{"compound": "orthorhombic TiGeTe3", "space_group": "Pnma, No. 62", "method": "r2SCAN+rVV10", "absolute value of eQV_zz/h at the germanium nucleus [MHz]": 10.9, "highest zero-field quadrupole resonance frequency of the Ge nuclei [MHz]": 1.71}
{"compound": "rhombohedral BaMg2Ag2Ga2", "space_group": "R-3m, No. 166", "method": "DFT (r2SCAN)", "absolute value of eQV_zz/h at the magnesium nucleus [MHz]": 2.08, "highest zero-field quadrupole resonance frequency of the Mg nuclei [MHz]": 0.623, "EFG Vzz (Ag) [×10²¹ V/m²]": 5.16, "Ag-site field-gradient asymmetry parameter": 0.00, "EFG Vzz (Ga) [×10²¹ V/m²]": -1.58, "Ga-site field-gradient asymmetry parameter": 0.00}
{"compound": "orthorhombic ScMg2Pt", "space_group": "Cmcm, No. 63", "method": "DFT (r2SCAN)", "absolute value of eQV_zz/h at the magnesium nucleus [MHz]": 6.96, "highest zero-field quadrupole resonance frequency of the Mg nuclei [MHz]": 1.90}
{"compound": "monoclinic Sr2GeAsP", "space_group": "P21/m, No. 11", "method": "r2SCAN+rVV10", "absolute value of eQV_zz/h at the arsenic nucleus [MHz]": 161, "highest zero-field quadrupole resonance frequency of the As nuclei [MHz]": 83.1, "EFG Vzz (P) [×10²¹ V/m²]": 9.78, "P-site field-gradient asymmetry parameter": 0.25}
{"compound": "monoclinic La2NIBr2", "space_group": "C2/m, No. 12", "method": "r2SCAN+rVV10", "absolute value of eQV_zz/h at the iodine nucleus [MHz]": 99.6, "highest zero-field quadrupole resonance frequency of the I nuclei [MHz]": 29.3}
{"compound": "orthorhombic Ba2CaInTe5", "space_group": "Cmc21, No. 36", "method": "r2SCAN+rVV10", "absolute value of eQV_zz/h at the indium nucleus [MHz]": 116, "highest zero-field quadrupole resonance frequency of the In nuclei [MHz]": 18.4}
{"compound": "rhombohedral CaMgBiI", "space_group": "R-3m, No. 166", "method": "r2SCAN+rVV10", "absolute value of eQV_zz/h at the magnesium nucleus [MHz]": 0.245, "highest zero-field quadrupole resonance frequency of the Mg nuclei [MHz]": 0.074, "EFG Vzz (Bi) [×10²¹ V/m²]": 6.75, "Bi-site field-gradient asymmetry parameter": 0.00, "absolute value of eQV_zz/h at the bismuth nucleus [MHz]": 68.9, "highest zero-field quadrupole resonance frequency of the Bi nuclei [MHz]": 11.5}
{"compound": "orthorhombic YSeI", "space_group": "Pmmn, No. 59", "method": "r2SCAN+rVV10", "absolute value of eQV_zz/h at the iodine nucleus [MHz]": 223, "highest zero-field quadrupole resonance frequency of the I nuclei [MHz]": 66.6}